First-principles data

Task: estimate the r2SCAN meta-GGA result for Cr1 Mo2 N1 Pt1 (space group P4/mmm).
Answer: net magnetic moment μ 0.00 μB/atom

Q: What does r²SCAN + SOC give for holes in ZnIn2SeS3 (space group P1)?
A: The S at carrier concentration 1e+18 cm⁻³ and T = 900 K is 721 μV K⁻¹, the S at carrier concentration 1e+19 cm⁻³ and T = 900 K is 523 μV K⁻¹, the S at carrier concentration 1e+20 cm⁻³ and T = 900 K is 331 μV K⁻¹ and the S at carrier concentration 1e+21 cm⁻³ and T = 900 K is 167 μV K⁻¹.